First-principles data

According to DFT (PBEsol), Ti6Ga2O [Fm-3m] has a unit cell volume (36 atoms) of 517.7 Å³. At the DFT (PBEsol) level, monoclinic Hf2RuSi2 [C2/m, No. 12] shows a unit cell volume of 324.2 Å³, a number of atoms in the cell of 20 and a volume per atom of 16.21 Å³. According to DFT (PBEsol), rhombohedral MnZnC2O6 [R-3, No. 148] has a unit cell volume (hexagonal axes, 30 atoms) of 291.2 Å³. According to PET-MAD-S 1.6+D3(BJ) (machine-learned potential), rhombohedral RbAuF6 [R-3, No. 148] has a unit cell volume (hexagonal axes) of 368.5 Å³ and a number of formula units Z of 3. According to DFT (r2SCAN), hexagonal YbMg2 [P63/mmc, No. 194] has a unit cell volume (Z = 4) of 321.8 Å³. According to MEAM (force field), NbC [P63/mmc] has a unit cell volume (12 atoms) of 143.0 Å³. According to r2SCAN+U+rVV10, TlFeO2 [Ima2] has a unit cell volume of 254.2 Å³ and a number of formula units Z of 4. At the mBEEF level, scheelite-type yttrium orthovanadate [I41/a, No. 88] shows a unit cell volume (Z = 4) of 287.6 Å³. At the DFT (r2SCAN) level, tetragonal ScAsO4 (scandium arsenate) [I41/a, No. 88] shows a unit cell volume of 247.9 Å³ and a number of formula units Z of 4. According to DFT (r2SCAN), tetragonal Pd7CdAs2 [I4/mmm, No. 139] has a unit cell volume (20 atoms) of 327.0 Å³. According to r2SCAN+rVV10, monoclinic Tl2Ag2NpSe4 [C2/m, No. 12] has a unit cell volume of 470.9 Å³ and a number of formula units Z of 2. According to MACE-MPA-0 (machine-learned potential), hexagonal YScO3 (yttrium scandate) [P63/mmc, No. 194] has a unit cell volume of 138.6 Å³ and a number of atoms in the cell of 10. According to DFT (r2SCAN), Zr6IrZn3 [P21/m] has a unit cell volume of 383.2 Å³ and a number of atoms in the cell of 20. At the r2SCAN+U+rVV10 level, MnGe3I8 [R-3m] shows a unit cell volume (hexagonal axes, Z = 3) of 1272 Å³. According to GAM, trigonal BaInO6I [P312, No. 149] has a unit cell volume of 150.0 Å³ and a number of atoms in the cell of 9. At the DFT (r2SCAN) level, tetragonal SrLaIn6 [P4/mmm, No. 123] shows a unit cell volume (8 atoms) of 220.1 Å³. According to hybrid DFT (HSE06), monoclinic GaY2ScN4 [Cm, No. 8] has a unit cell volume of 203.1 Å³ and a number of formula units Z of 2. At the DFT (r2SCAN) level, orthorhombic Ti4BN2 [Cmcm, No. 63] shows a unit cell volume (28 atoms) of 307.4 Å³. At the DFT (PBEsol) level, trigonal In3NSb2 [P3m1, No. 156] shows a unit cell volume of 165.3 Å³, a number of atoms in the cell of 6 and a volume per atom of 27.55 Å³. According to vdW-DF, In3Ga2Al3PN7 [Cm] has a unit cell volume (Z = 2) of 465.4 Å³. According to MACE-MPA-0 (machine-learned potential), monoclinic Ag2ZnSiSe2S2 [C2, No. 5] has a unit cell volume of 369.5 Å³, a number of formula units Z of 2 and a volume per atom of 23.09 Å³. According to hybrid DFT (HSE06), rhombohedral PtNi3 [R-3m, No. 166] (remark: doubtful) has a unit cell volume (hexagonal axes) of 151.3 Å³ and a number of formula units Z of 3. According to PET-OMat-S (machine-learned potential), α-tantalum hemicarbide [P-3m1, No. 164] has a unit cell volume (Z = 1) of 41.81 Å³. According to DFT (r2SCAN), CaCu5-type YbNi5 has a unit cell volume of 78.84 Å³ and a number of atoms in the cell of 6. According to r2SCAN+rVV10, tetragonal Ca2ZnN2 [I4/mmm, No. 139] has a unit cell volume of 157.8 Å³ and a number of formula units Z of 2. At the DFT (r2SCAN) level, Ba7Sr4Ca [C2/m] shows a unit cell volume of 1458 Å³ and a number of formula units Z of 2. According to DFT (r2SCAN), triclinic Na4TiO4 (sodium orthotitanate) [P-1, No. 2] has a unit cell volume (18 atoms) of 250.4 Å³. At the DFT (r2SCAN) level, monoclinic Pt4Ag [C2/m, No. 12] shows a unit cell volume (10 atoms) of 156.5 Å³. According to DFT (LDA), RuGe [Pm-3m] has a unit cell volume (2 atoms) of 26.43 Å³. At the DFT (r2SCAN) level, monoclinic KLiZnO2 [C2/m, No. 12] shows a unit cell volume (Z = 4) of 254.2 Å³. At the DFT (r2SCAN) level, rhombohedral Ba3Lu4O9 [R32, No. 155] shows a unit cell volume (hexagonal axes) of 775.7 Å³ and a number of formula units Z of 3. According to DFT (PBEsol), trigonal In3AlN3Sb [P3m1, No. 156] has a unit cell volume (8 atoms) of 141.4 Å³.